First-principles data

compound, symmetry, case, experiment, theory, remark, result
3C-SiC(001) covered by TiCo2, -, -, -, r2SCAN with HSE06 band edges, this method failed its lab check, electron barrier 0.65 eV; hole barrier 1.57 eV
Nb(100) [Im-3m]/Gd3NbO7(010) [Cmcm] interface, -, -, -, r2SCAN+rVV10, -, shortest distance across 2.11 Å; interface dipole 0.0708 eV
Sc3In on Ga2AsP(110), -, -, -, r2SCAN with HSE06 band edges, this method failed its lab check, electron barrier 0.84 eV; hole barrier 0.97 eV
tetragonal Cu2SrSe2, I4/mmm, -, -, DFT (r2SCAN), -, formation energy -0.97 eV per atom
Cu2ZnSnSeS3, P1, -, -, r2SCAN with spin–orbit coupling, "The undoped crystal's own electrons and holes change the coefficient by 10 μV/K or more up to 10¹⁹ per cm³ at 600 K and up to 10¹⁹ at 900 K, and the second set's often at heavier doping and lower temperature too. Those values, of which some even have their sign reversed, hang on the gap, and on giving electrons and holes the same relaxation time. r2SCAN usually makes a gap too narrow. HSE06 gives these bands a gap of 1.16 eV", undoped Seebeck coefficient with scattering by density of states (300 K) -615 μV/K; undoped Seebeck coefficient with scattering by density of states (600 K) -290 μV/K; undoped Seebeck coefficient with scattering by density of states (900 K) -185 μV/K
SiO2(001) [P4_12_12] grown on MgS(100) [Fm-3m], -, -, -, r2SCAN+rVV10 with HSE06 band edges, -, valence offset (film less substrate) -2.68 eV; conduction offset (film less substrate) 1.04 eV
Ti2AlC(0001) [P6_3/mmc]/CuGaSe2(110) [I-42d] interface, -, -, -, r2SCAN+rVV10, this method failed a lab check: work of separation, work of separation 2.96 J/m²
cotunnite-type CaH2, -, -, formation enthalpy = -189 kJ/mol (298.15 K), "PET-MAD (a learned potential that was trained on r2SCAN), at its own relaxed structure and not DFT's", -, formation energy -0.68 eV per atom
trigonal RuAlInO6, P-31c, at T = 300 K, -, DFT (r2SCAN), -, median free path (heat carriers) 46 nm; median speed (heat carriers) 3.3 km/s; median lifetime (heat carriers) 13 ps
Mg2InVO6, R3, -, -, DFT (r2SCAN), -, energy above hull 102 meV/atom; cohesive energy 5.26 eV/atom; density 4.85 g/cm³
elpasolite BiNaCs2Cl6, -, -, -, strained cells' stresses (r2SCAN), -, "longitudinal modulus, as AMSET was given it 36 GPa"
monoclinic Ga2Ca3P4, C2/c, start: r²SCAN, -, G0W0@r2SCAN, -, least direct gap by G0W0 from r2SCAN 2.11 eV; excess of the least direct gap over the band gap by G0W0 from r2SCAN 0.10 eV
WMoC, Pca21, +1.6% uniaxial strain along [001], -, r2SCAN+rVV10, -, "density of states within about 0.4 eV of the Fermi level 0.497 states/eV per atom; energy relative to the unstrained cell 3.921 meV/atom; uniaxial stress, positive in tension 6.347 GPa"
rhombohedral BiCa2Br, R-3m, +1% strain applied along the [0001] axis, -, DFT (r2SCAN), -, lowest optical phonon at the zone centre (negative if imaginary) 37.71 cm⁻¹
rhombohedral AuRu2CoLa6, R3, -, -, DFT (r2SCAN), -, mean Bader basin volume (La) 28.7 Å³; mean Bader basin volume (Co) 24.7 Å³; mean Bader basin volume (Ru) 31.4 Å³; mean Bader basin volume (Au) 34.1 Å³
Ge, -, F_i-Bi_Ge complex, -, hybrid DFT (HSE06), -, binding energy (positive if they attract) (Fermi level at the valence band's top) 0.25 eV; binding energy (positive if they attract) (Fermi level at mid-gap) 0.49 eV; binding energy (positive if they attract) (Fermi level at the conduction band's bottom) 0.49 eV; binding energy (positive if they attract) (between neutral defects) 1.24 eV
hexagonal Ti4SiC2S, P-6m2, -, -, DFT (r2SCAN), -, formation energy -1.13 eV per atom
CaIrO3, Cmcm, dilute Al solute, -, DFT (r2SCAN), it replaces Ir, heat of solution at saturation 0.63 eV; change of volume -5.5 Å³ per solute atom
triclinic Ta6Al8O27F, P1, -, -, DFT (r2SCAN), -, elastic constant (C11) 393 GPa; elastic constant (C12) 150 GPa; elastic constant (C13) 141 GPa; elastic constant (C22) 359 GPa; elastic constant (C23) 140 GPa; elastic constant (C33) 333 GPa
hexagonal NiMgLa, P-62m, -, -, DFT (r2SCAN), -, states at the Fermi level per eV per atom of its element (La 5d) 1.13; states at the Fermi level per eV per atom of its element (La 4f) 0.13; states at the Fermi level per eV per atom of its element (Ni 3d) 0.37
Na4Li5(BO3)3, C2/c, -, "density = 2.397 g/cm³ (single crystal, X-ray density, X-ray diffraction)", DFT (r2SCAN), -, energy above hull 0.0 meV/atom; cohesive energy 4.99 eV/atom; density 2.41 g/cm³
monoclinic Nb3TaAs4Se4, C2, at 10 gigapascals, -, DFT (r2SCAN), -, calculated band gap 0.00 eV
rhombohedral BiAgS2, R-3m, -, -, hybrid DFT (HSE06), -, calculated smallest direct gap 1.877 eV
Y2Pd4Zn5, Fmmm, -, -, DFT (r2SCAN), -, absorption of a small sphere in water (400 to 700 nm) 23 μm²/μm³; absorption of a small sphere in water (700 to 1350 nm) 5.2 μm²/μm³